{"compound": "RhO(OH)", "space_group": "R3m, rhombohedral", "method": "r²SCAN+D4, harmonic", "ratio of the lowest phonon gap's upper edge to its lower (1 if there is no gap) by r2SCAN": 1.19, "zero-point energy by r2SCAN [meV per atom]": 126.7, "vibrational entropy at 298 K by r2SCAN [J/(mol K)]": 44.0, "harmonic heat capacity at 298 K by r2SCAN [J/(mol K)]": 54.0}
{"compound": "BAl2As3", "space_group": "P3m1, trigonal", "method": "DFT-PBEsol", "lowest optical phonon at the zone centre (negative if imaginary) [cm⁻¹]": 61.38, "mean linear thermal expansion coefficient at 300 K [10⁻⁶/K]": 4.488, "thermal expansion coefficient across the c axis at 300 K [10⁻⁶/K]": 5.781, "thermal expansion coefficient along the c axis at 300 K [10⁻⁶/K]": 1.902, "mean Grüneisen parameter at 300 K": 0.619, "heat capacity at constant pressure at 300 K [J/(mol K)]": 127.08}